{"formula": "orthorhombic La2TiS5", "sg": "Pnma, #62", "xc": "r2SCAN", "electric field gradient Vzz at La [×10²¹ V/m²]": -5.03, "(Vxx − Vyy)/Vzz at the La site": 0.86, "La quadrupolar coupling magnitude [MHz]": 25.0, "maximum lanthanum nuclear quadrupole resonance (NQR) frequency [MHz]": 4.94, "electric field gradient Vzz at Ti [×10²¹ V/m²]": 2.98, "(Vxx − Vyy)/Vzz at the Ti site": 0.66}
{"formula": "orthorhombic Zr2TiNiIr2Al3", "sg": "Amm2, #38", "xc": "r2SCAN", "electric field gradient Vzz at Zr [×10²¹ V/m²]": 6.49, "(Vxx − Vyy)/Vzz at the Zr site": 0.31, "Zr quadrupolar coupling magnitude [MHz]": 27.6, "maximum zirconium nuclear quadrupole resonance (NQR) frequency [MHz]": 8.13, "electric field gradient Vzz at Ti [×10²¹ V/m²]": 3.68, "(Vxx − Vyy)/Vzz at the Ti site": 0.22}
{"formula": "tetragonal SrMo2Ge2C", "sg": "P4/mmm, #123", "xc": "r2SCAN", "electric field gradient Vzz at C [×10²¹ V/m²]": 2.79, "(Vxx − Vyy)/Vzz at the C site": 0.00}
{"formula": "tetragonal PrOsPO", "sg": "P4/nmm, #129", "xc": "r2SCAN", "electric field gradient Vzz at P [×10²¹ V/m²]": -3.53, "(Vxx − Vyy)/Vzz at the P site": 0.00, "electric field gradient Vzz at O [×10²¹ V/m²]": 0.83, "(Vxx − Vyy)/Vzz at the O site": 0.00, "O quadrupolar coupling magnitude [MHz]": 0.513, "maximum oxygen nuclear quadrupole resonance (NQR) frequency [MHz]": 0.154}
{"formula": "CaRhGe2", "sg": "Cmcm", "xc": "r2SCAN", "electric field gradient Vzz at Ge [×10²¹ V/m²]": 9.40, "(Vxx − Vyy)/Vzz at the Ge site": 0.52, "Ge quadrupolar coupling magnitude [MHz]": 44.6, "maximum germanium nuclear quadrupole resonance (NQR) frequency [MHz]": 7.26}
{"formula": "monoclinic LiMoO2", "sg": "C2/m, #12", "xc": "r2SCAN+U", "electric field gradient Vzz at Li [×10²¹ V/m²]": 0.111, "(Vxx − Vyy)/Vzz at the Li site": 0.91, "Li quadrupolar coupling magnitude [MHz]": 0.108, "maximum lithium nuclear quadrupole resonance (NQR) frequency [MHz]": 0.061, "electric field gradient Vzz at Mo [×10²¹ V/m²]": 1.13, "(Vxx − Vyy)/Vzz at the Mo site": 0.68}
{"formula": "cubic SrYMg4", "sg": "F-43m, #216", "xc": "r2SCAN", "electric field gradient Vzz at Sr [×10²¹ V/m²]": 0.00, "electric field gradient Vzz at Y [×10²¹ V/m²]": 0.00, "electric field gradient Vzz at Mg [×10²¹ V/m²]": 0.38, "(Vxx − Vyy)/Vzz at the Mg site": 0.00, "Mg quadrupolar coupling magnitude [MHz]": 1.82, "maximum magnesium nuclear quadrupole resonance (NQR) frequency [MHz]": 0.546}
{"formula": "tetragonal Sr2YPt4Sn3", "sg": "P-4m2, #115", "xc": "r2SCAN", "electric field gradient Vzz at Sr [×10²¹ V/m²]": 2.13, "(Vxx − Vyy)/Vzz at the Sr site": 0.10, "Sr quadrupolar coupling magnitude [MHz]": 15.7, "maximum strontium nuclear quadrupole resonance (NQR) frequency [MHz]": 2.62, "electric field gradient Vzz at Y [×10²¹ V/m²]": 7.41, "(Vxx − Vyy)/Vzz at the Y site": 0.00}
{"formula": "monoclinic Ag2Au8Al", "sg": "C2/m, #12", "xc": "r2SCAN", "electric field gradient Vzz at Ag [×10²¹ V/m²]": -0.76, "(Vxx − Vyy)/Vzz at the Ag site": 0.63, "electric field gradient Vzz at Al [×10²¹ V/m²]": 0.59, "(Vxx − Vyy)/Vzz at the Al site": 0.98, "Al quadrupolar coupling magnitude [MHz]": 2.09, "maximum aluminum nuclear quadrupole resonance (NQR) frequency [MHz]": 0.556}
{"formula": "monoclinic La8Zn2Al", "sg": "C2/m, #12", "xc": "r2SCAN", "electric field gradient Vzz at Zn [×10²¹ V/m²]": 0.49, "(Vxx − Vyy)/Vzz at the Zn site": 0.55, "Zn quadrupolar coupling magnitude [MHz]": 1.45, "maximum zinc nuclear quadrupole resonance (NQR) frequency [MHz]": 0.414, "electric field gradient Vzz at Al [×10²¹ V/m²]": -0.54, "(Vxx − Vyy)/Vzz at the Al site": 0.09}
{"formula": "tetragonal Ba2CuOsO6", "sg": "I4/mmm, #139", "xc": "r2SCAN+U", "electric field gradient Vzz at Ba [×10²¹ V/m²]": -1.51, "(Vxx − Vyy)/Vzz at the Ba site": 0.00, "Ba quadrupolar coupling magnitude [MHz]": 8.64, "maximum barium nuclear quadrupole resonance (NQR) frequency [MHz]": 4.32, "electric field gradient Vzz at Cu [×10²¹ V/m²]": -18.9, "(Vxx − Vyy)/Vzz at the Cu site": 0.00}
{"formula": "Ni3Pd2Pt3", "sg": "C2/m", "xc": "r2SCAN", "electric field gradient Vzz at Pd [×10²¹ V/m²]": 0.90, "(Vxx − Vyy)/Vzz at the Pd site": 0.49, "Pd quadrupolar coupling magnitude [MHz]": 14.4, "maximum palladium nuclear quadrupole resonance (NQR) frequency [MHz]": 4.15}
{"formula": "orthorhombic NiRu2Pt", "sg": "Pmm2, #25", "xc": "r2SCAN", "electric field gradient Vzz at Ni [×10²¹ V/m²]": 2.15, "(Vxx − Vyy)/Vzz at the Ni site": 0.47, "Ni quadrupolar coupling magnitude [MHz]": 8.42, "maximum nickel nuclear quadrupole resonance (NQR) frequency [MHz]": 4.36}
{"formula": "tetragonal Pd15Ga4Bi", "sg": "P4/mmm, #123", "xc": "r2SCAN", "electric field gradient Vzz at Bi [×10²¹ V/m²]": 9.79, "(Vxx − Vyy)/Vzz at the Bi site": 0.00, "Bi quadrupolar coupling magnitude [MHz]": 99.9, "maximum bismuth nuclear quadrupole resonance (NQR) frequency [MHz]": 16.7}
{"formula": "SrPt2ZnGa2", "sg": "P-3m1", "xc": "r2SCAN", "electric field gradient Vzz at Sr [×10²¹ V/m²]": -3.88, "(Vxx − Vyy)/Vzz at the Sr site": 0.00, "Sr quadrupolar coupling magnitude [MHz]": 28.6, "maximum strontium nuclear quadrupole resonance (NQR) frequency [MHz]": 4.77, "electric field gradient Vzz at Zn [×10²¹ V/m²]": 3.01, "(Vxx − Vyy)/Vzz at the Zn site": 0.00}
{"formula": "monoclinic NiPtS4", "sg": "C2/m, #12", "xc": "r2SCAN+rVV10", "electric field gradient Vzz at Ni [×10²¹ V/m²]": 0.95, "(Vxx − Vyy)/Vzz at the Ni site": 0.65, "Ni quadrupolar coupling magnitude [MHz]": 3.70, "maximum nickel nuclear quadrupole resonance (NQR) frequency [MHz]": 1.98}
{"formula": "monoclinic K3(S2O7)(HSO4)", "sg": "P21/c, #14", "xc": "r2SCAN", "electric field gradient Vzz at H [×10²¹ V/m²]": 2.56, "(Vxx − Vyy)/Vzz at the H site": 0.19, "H quadrupolar coupling magnitude [MHz]": 0.177, "maximum hydrogen nuclear quadrupole resonance (NQR) frequency [MHz]": 0.141}
{"formula": "orthorhombic LaZn10Al2", "sg": "Fmmm, #69", "xc": "r2SCAN", "electric field gradient Vzz at La [×10²¹ V/m²]": 2.30, "(Vxx − Vyy)/Vzz at the La site": 0.82, "La quadrupolar coupling magnitude [MHz]": 11.4, "maximum lanthanum nuclear quadrupole resonance (NQR) frequency [MHz]": 2.28, "electric field gradient Vzz at Al [×10²¹ V/m²]": 0.78, "(Vxx − Vyy)/Vzz at the Al site": 0.91}
{"formula": "La2Ru5B4", "sg": "Fmmm", "xc": "r2SCAN", "electric field gradient Vzz at La [×10²¹ V/m²]": -22.1, "(Vxx − Vyy)/Vzz at the La site": 0.82, "La quadrupolar coupling magnitude [MHz]": 110, "maximum lanthanum nuclear quadrupole resonance (NQR) frequency [MHz]": 21.9, "electric field gradient Vzz at B [×10²¹ V/m²]": 0.85, "(Vxx − Vyy)/Vzz at the B site": 0.30}
{"formula": "monoclinic Ba3SrNi2", "sg": "C2/m, #12", "xc": "r2SCAN+rVV10", "electric field gradient Vzz at Sr [×10²¹ V/m²]": 4.58, "(Vxx − Vyy)/Vzz at the Sr site": 0.69, "Sr quadrupolar coupling magnitude [MHz]": 33.8, "maximum strontium nuclear quadrupole resonance (NQR) frequency [MHz]": 5.40}
{"formula": "tetragonal Ti2Mn5AlB2", "sg": "P4/mbm, #127", "xc": "r2SCAN", "electric field gradient Vzz at Ti [×10²¹ V/m²]": -1.74, "(Vxx − Vyy)/Vzz at the Ti site": 0.95, "Ti quadrupolar coupling magnitude [MHz]": 10.4, "maximum titanium nuclear quadrupole resonance (NQR) frequency [MHz]": 2.01, "electric field gradient Vzz at Al [×10²¹ V/m²]": 0.37, "(Vxx − Vyy)/Vzz at the Al site": 0.00}
{"formula": "Ba2Pt3AuGa4", "sg": "P-4m2", "xc": "r2SCAN", "electric field gradient Vzz at Ba [×10²¹ V/m²]": 0.72, "Ba quadrupolar coupling magnitude [MHz]": 4.11, "maximum barium nuclear quadrupole resonance (NQR) frequency [MHz]": 2.08}
{"formula": "tetragonal Ba2PdAg3Sb4", "sg": "P-4m2, #115", "xc": "r2SCAN+rVV10", "electric field gradient Vzz at Ba [×10²¹ V/m²]": -1.47, "(Vxx − Vyy)/Vzz at the Ba site": 0.51, "Ba quadrupolar coupling magnitude [MHz]": 8.40, "maximum barium nuclear quadrupole resonance (NQR) frequency [MHz]": 4.38, "electric field gradient Vzz at Pd [×10²¹ V/m²]": 0.66, "(Vxx − Vyy)/Vzz at the Pd site": 0.00}
{"formula": "cubic Fr2NaYbCl6", "sg": "Fm-3m, #225", "xc": "r2SCAN+rVV10", "electric field gradient Vzz at Fr [×10²¹ V/m²]": -0.20, "(Vxx − Vyy)/Vzz at the Fr site": 0.00, "electric field gradient Vzz at Na [×10²¹ V/m²]": -0.009, "(Vxx − Vyy)/Vzz at the Na site": 0.00, "Na quadrupolar coupling magnitude [MHz]": 0.024, "maximum sodium nuclear quadrupole resonance (NQR) frequency [MHz]": 0.012}
{"formula": "cubic Ba4LaTa3O12", "sg": "Im-3m, #229", "xc": "r2SCAN", "electric field gradient Vzz at Ba [×10²¹ V/m²]": 5.25, "(Vxx − Vyy)/Vzz at the Ba site": 0.00, "Ba quadrupolar coupling magnitude [MHz]": 30.0, "maximum barium nuclear quadrupole resonance (NQR) frequency [MHz]": 15.0, "electric field gradient Vzz at La [×10²¹ V/m²]": 0.00, "electric field gradient Vzz at Ta [×10²¹ V/m²]": -56.3}
{"formula": "hexagonal Sc2CS", "sg": "P63/mmc, #194", "xc": "r2SCAN", "electric field gradient Vzz at S [×10²¹ V/m²]": 1.98, "(Vxx − Vyy)/Vzz at the S site": 0.00, "S quadrupolar coupling magnitude [MHz]": 3.33, "maximum sulfur nuclear quadrupole resonance (NQR) frequency [MHz]": 1.67}
{"formula": "orthorhombic Pd2Cu5Al", "sg": "Pbam, #55", "xc": "r2SCAN", "electric field gradient Vzz at Pd [×10²¹ V/m²]": -3.61, "(Vxx − Vyy)/Vzz at the Pd site": 0.28, "Pd quadrupolar coupling magnitude [MHz]": 57.5, "maximum palladium nuclear quadrupole resonance (NQR) frequency [MHz]": 17.0, "electric field gradient Vzz at Al [×10²¹ V/m²]": 1.81, "(Vxx − Vyy)/Vzz at the Al site": 0.08}
{"formula": "tetragonal Sr2Rh3PtAs4", "sg": "P-4m2, #115", "xc": "r2SCAN", "electric field gradient Vzz at Sr [×10²¹ V/m²]": -0.42, "(Vxx − Vyy)/Vzz at the Sr site": 0.42, "Sr quadrupolar coupling magnitude [MHz]": 3.08, "maximum strontium nuclear quadrupole resonance (NQR) frequency [MHz]": 0.505}
{"formula": "rhombohedral LaIBrF", "sg": "R3m, #160", "xc": "r2SCAN+rVV10", "electric field gradient Vzz at F [×10²¹ V/m²]": -5.19, "(Vxx − Vyy)/Vzz at the F site": 0.00}
{"formula": "monoclinic La6IrP2S3", "sg": "C2/m, #12", "xc": "r2SCAN+rVV10", "electric field gradient Vzz at P [×10²¹ V/m²]": 0.82, "(Vxx − Vyy)/Vzz at the P site": 0.63}
{"formula": "monoclinic Fr2H2Se", "sg": "C2/c, #15", "xc": "r2SCAN+rVV10", "electric field gradient Vzz at Se [×10²¹ V/m²]": -0.68, "(Vxx − Vyy)/Vzz at the Se site": 0.14}
{"formula": "monoclinic Y20Si12C", "sg": "P2/m, #10", "xc": "r2SCAN", "electric field gradient Vzz at C [×10²¹ V/m²]": -0.07, "(Vxx − Vyy)/Vzz at the C site": 0.06}